DFT results

GGA-PBEsol predicts that MgZn<sub>2</sub>S<sub>3</sub> [I-4m2] has a volume of 20 Å^3/atom.
rev-vdW-DF2 gives Hg<sub>3</sub>SnF<sub>6</sub> [P-1] a net spin moment of 0.0 μ_B/atom.